DFT results

Calculations on NbZnAl4 in R3c with a learned potential, on a structure that the potential relaxed and DFT didn't yield a MLIP-relaxed volume (no DFT relaxation) of 16.15 Å3/atom, a MLFF formation energy E_form of the MLFF-optimised structure without DFT re-optimisation of -0.140 eV atom⁻¹ and a ΔE_MLIP vs. competing phases (MLIP-relaxed, not DFT-relaxed) of 163 meV per atom. With a learned potential, on a structure that the potential relaxed and DFT didn't, we obtain for Ca13Ge7 in Pm-3n a MLIP-relaxed volume (no DFT relaxation) of 31.87 Å3/atom, a MLFF formation energy E_form of the MLFF-optimised structure without DFT re-optimisation of -0.037 eV atom⁻¹ and a ΔE_MLIP vs. competing phases (MLIP-relaxed, not DFT-relaxed) of 616 meV per atom.